HfCu2 (I4/mmm) / DFT-PBEsol / (ρλ)_ab: 15.05 10⁻¹⁶ Ω m² / c-axis resistivity scaling figure of merit (ρ_0λ): 47.44 10⁻¹⁶ Ω m²
RbB₂PO₆ (#33) / DFT-r2SCAN / ρ_calc: 2.92 g/cc / E_compound − E_competing phases: 2 meV per atom / E_coh: 5.88 eV per atom